formula  space group  functional  result
Al₂NP  Pmn2₁  DFT-PBEsol  unit cell volume 116.5 Å³; number of formula units Z 2; volume per atom 14.57 Å³
intermetallic Lu₂FeAl₃  R3̄m  DFT-r2SCAN  unit cell volume (hexagonal axes, Z = 3) 329.0 Å³
BaY₂ZnO₅ (barium yttrium zinc oxide)  Pnma  r2SCAN+rVV10  volume of the unit cell 492.5 Å³; number of atoms in the cell 36
Al2CO  P-4m2  SevenNet-l3i5+D3(BJ) (machine-learned potential)  unit cell volume 45.03 Å³; number of atoms in the cell 4